TaRuRh₂ intermetallic (space group P4/mmm, No. 123) | MACE-MPA-0 (machine-learned potential) | unit cell volume (4 atoms) 59.42 Å³ | volume per atom 14.85 Å³
Tb₁₂CuAl₄ intermetallic (space group Im3̄m, No. 229) | r²SCAN | unit cell volume 914.3 Å³ | number of atoms in the cell 34
gallium hafnium nitride GaHfN₂ (space group P3m1, No. 156) | r²SCAN | unit cell volume 48.12 Å³ | number of formula units Z 1
magnesium zinc antimonide Mg₂ZnSb₂ (space group P3m1, No. 156) | r²SCAN | unit cell volume (Z = 1) 123.2 Å³